formula, symmetry, case, observed, theory, result
WMoSi4C6, P3m1, -, -, DFT-PBEsol, lowest optical-branch frequency at the BZ center (negative for an imaginary mode) 61.44 cm⁻¹
MgAl2O4, Cmcm, -, "MgAl2O4 (Fd-3m): electronic permittivity 2.96 (square of refractive index); MgAl2O4 (spinel, Fd-3m): refractive index 1.723 (at 589 nm, synthetic)", DFT-PBEsol, lowest optical-branch frequency at the BZ center (negative for an imaginary mode) 112.0 cm⁻¹; mean high-frequency relative permittivity 3.330; direction-averaged n(0) 1.825
Ga5P3Sb2, R3m, +0.8% uniaxial strain along [11-20], -, DFT-r2SCAN, lowest optical-branch frequency at the BZ center (negative for an imaginary mode) 39.01 cm⁻¹
LaHAt2, P63/mmc, -, -, PET-MAD-S 1.6+D3(BJ) (machine-learned potential), lowest optical-branch frequency at the BZ center (negative for an imaginary mode) 15.08 cm⁻¹